crystal; symmetry; method; result
zincblende BN; -; PBE; "cell volume V 47.52 Å³; number of formula units Z 4; volume per atom 5.940 Å³"
monoclinic GdO12Sc4Y3; Pm; PBEsol; cell volume V (20 atoms) 242.3 Å³
altaite (PbTe); -; PET-OMat-S (machine-learned potential); cell volume V (8 atoms) 283.9 Å³
orthorhombic ordered Sn0.375Si0.125Ge0.5; Amm2; SevenNet-0 (machine-learned potential); cell volume V (16 atoms) 445.1 Å³
monoclinic MnO3Tc; C2/c; r²SCAN+U; "cell volume V 242.8 Å³; number of atoms in the cell 20; volume per atom 12.14 Å³"
trigonal GaIn6Sr2; P-3m1; HSE06; "cell volume V 248.7 Å³; number of atoms in the cell 9"
orthorhombic AuK2O2Rb3Te; Pmm2; OFR2; cell volume V (9 atoms) 282.8 Å³
monoclinic B3Nb2Rh2; Cm; r2SCAN; "cell volume V 1589 Å³; number of formula units Z 20"
tetragonal AgInSe2; -; PBE; cell volume V (Z = 4) 463.5 Å³
monoclinic LaNaS4Si; P21; r2SCAN; cell volume V (14 atoms) 339.2 Å³
NaNd3MnTi3O12; P1; HSE06; "cell volume V 238.0 Å³; number of formula units Z 1"
NiCu4; I4/mmm; PBEsol; cell volume V (Z = 2) 111.1 Å³